Calculated properties

With r2SCAN, we obtain for tetragonal Fe5Pt4Mn in P4/mmm an isotropic aggregate VS of 2.493 km/s and a Debye temperature ΘD from the average sound velocity of 346.0 K.
Calculations on rhombohedral InAl4P4As in R3m with PBEsol yield an isotropic aggregate VS of 3.583 km/s and a Debye temperature ΘD from the average sound velocity of 425.1 K.